Computed values

CaZnSb2 (I4/mmm) was studied in r2SCAN+rVV10, where its states at the Fermi level per eV per atom of its element (Ca 3d) equals 0.14, its states at the Fermi level per eV per atom of its element (Zn 3d) equals 0.002, its states at the Fermi level per eV per atom of its element (Sb 5s) equals 0.011 and its states at the Fermi level per eV per atom of its element (Sb 5p) equals 0.16.

Within DFT-r2SCAN, Lu2NS (P63/mmc) is found to have a states at the Fermi level per eV per atom of its element (Lu 5d) of 0.57, a states at the Fermi level per eV per atom of its element (Lu 4f) of 0.004, a states at the Fermi level per eV per atom of its element (N 2p) of 0.058 and a states at the Fermi level per eV per atom of its element (S 3p) of 0.060.

LaTaNbIr2 (I-4m2) was studied in DFT-r2SCAN, where its states at the Fermi level per eV per atom of its element (La 5d) equals 0.75, its states at the Fermi level per eV per atom of its element (La 4f) equals 0.095, its states at the Fermi level per eV per atom of its element (Ta 5d) equals 0.55, its states at the Fermi level per eV per atom of its element (Nb 4d) equals 0.61 and its states at the Fermi level per eV per atom of its element (Ir 5d) equals 0.20.

Within DFT-r2SCAN, La2CuGe3 (P-6m2) is found to have a states at the Fermi level per eV per atom of its element (La 5d) of 0.53, a states at the Fermi level per eV per atom of its element (La 4f) of 0.069, a states at the Fermi level per eV per atom of its element (Cu 3d) of 0.086, a states at the Fermi level per eV per atom of its element (Ge 4s) of 0.039 and a states at the Fermi level per eV per atom of its element (Ge 4p) of 0.23.